DFT results

Formula & Symmetry & Functional & Remark & Result \\
\hline
orthorhombic RhMo$_2$B$_2$ & Immm & r2SCAN & metallic, and in good metals electrons carry most of the heat & bulk-to-shear modulus ratio 1.85; longitudinal sound velocity 7.52 km s⁻¹; v$_t$ 4.22 km s⁻¹; mean acoustic wave velocity 4.69 km s⁻¹; Θ$_D$ 626 K; minimum lattice thermal conductivity 1.8 W/mK \\
spinel Co3Se4 & Fd-3m & r2SCAN+rVV10 & - & computed minimum direct band gap 0.53 eV; computed SOC-corrected band gap 0.22 eV \\
Pd6Pt5Cu & Cmmm & r2SCAN & - & mean imaginary dielectric constant ε₂ due to interband transitions at wavelengths of 800 to 2500 nm 66 \\
tetragonal PbKCsCl$_4$ & I4mm & r2SCAN+SOC & - & spin-orbit-induced spin splitting in the valence band 8 meV; spin-splitting parameter α of the valence band 0.35 eV Å; conduction-band spin splitting Δ$_c$ 72 meV; conduction-band spin-splitting coefficient α 1.1 eV Å \\